According to HSE06 hybrid DFT, SrAgBi (I41md) has a cell volume of 382.0 Å³ and a number of formula units Z of 4.
According to r2SCAN meta-GGA, the yttrium indium nitride Y4InN5 (R-3m) has a cell volume (hexagonal axes) of 426.9 Å³ and a number of atoms in the cell of 30.
According to SOGGA, CuLu3Sb2Te2 (P-4m2) has a cell volume (Z = 1) of 274.8 Å³.
At the PBE+U level, the copper vanadium oxide CuV4O11 (Cm) shows a cell volume of 394.2 Å³, a number of formula units Z of 2 and a volume per atom of 12.32 Å³.
According to DFT-LDA, AgCuAl4 intermetallic (R-3m) has a cell volume (hexagonal axes) of 298.0 Å³ and a number of atoms in the cell of 18.
According to r2SCAN meta-GGA, rock-salt gallium arsenide has a cell volume (Z = 4) of 151.1 Å³.
According to r2SCAN meta-GGA, the lead tin oxide PbSn2O6 (Pbcn) has a cell volume (Z = 4) of 448.2 Å³ and a volume per atom of 12.45 Å³.
At the HSE06+D3(BJ) level, ordered SnS0.25Se1.5Te0.25 (P3m1) shows a cell volume of 298.7 Å³ and a number of atoms in the cell of 12.